* barium oxide Ba₄O₃ (#215): r²SCAN and r²SCAN+rVV10 low-frequency dielectric constant 22
* Na3Ca2BiO6 (Fddd): DFT (r2SCAN) low-frequency dielectric constant 10
* magnesium orthovanadate (#64), under uniaxial strain of +1.2% in the [001] direction: DFT (PBEsol) low-frequency dielectric constant 9; vs measured: unstrained Mg3V2O8 (Cmce): static permittivity 7.9 (ceramic, microwave frequency, sintered at 950 C)
* NaCuC2 (P4/mmm), +2% biaxial strain in the (110) plane: DFT (PBEsol) (remark: doubtful) low-frequency dielectric constant 7